cubic TaSBr in F-43m; DFT-r2SCAN; ω_max(Γ) without LO-TO splitting 416 cm⁻¹; relative contribution of the strongest band to the total infrared intensity 53 %; IR intensity of the strongest mode 69 km/mol per formula unit; total IR intensity per unit volume 1.91 km/mol per Å³; frequency ω of the phonon with the highest infrared intensity 158 cm⁻¹